Computed values

At the optB86b-vdW level, InBi₂Te₄ in R-3m shows a unit-cell volume (hexagonal axes) of 697.6 Å³, a number of formula units Z of 3 and a volume per atom of 33.22 Å³.
According to r²SCAN, NpLiSiO₅ in Cc has a unit-cell volume of 440.0 Å³ and a number of atoms in the cell of 32.
At the EAM (force field) level, Pt₃Ta₄ in P6/mmm shows a cell volume (7 atoms) of 121.9 Å³.
At the PBE level, Cs₂Ge₂Cl₃I₃ in P-4m2 shows a unit-cell volume of 377.4 Å³ and a number of atoms in the cell of 10.
According to r²SCAN+rVV10, RuAsP₃ in Pc has a cell volume (10 atoms) of 161.8 Å³.
At the PBEsol level, TaMo5Pt10 in Immm shows a unit cell volume of 483.5 Å³ and a number of atoms in the cell of 32.
At the MACE-MPA-0 (machine-learned potential) level, Co in Cmcm shows a cell volume V of 45.92 Å³ and a number of atoms in the cell of 4.
At the optB86b-vdW level, Bi4TeSe5 in Cm shows a cell volume (20 atoms) of 605.0 Å³.
According to r²SCAN+rVV10, BiHgLi in F-43m has a unit-cell volume of 320.5 Å³ and a number of formula units Z of 4.
At the rSCAN level, SrPtAl in P-62m shows a cell volume V (9 atoms) of 196.5 Å³.
According to r²SCAN, CsCl-type MgHo has a volume of the unit cell (2 atoms) of 53.84 Å³.
According to PBEsol, CoIrFe₂ in Cmmm has a unit cell volume (Z = 4) of 191.6 Å³ and a volume per atom of 11.98 Å³.